DFT results

SnCa2GeO6 in I4/m, on the lattice of Ca2TiGeO6 / DFT-PBEsol / median of the optical transition energies 9.149 eV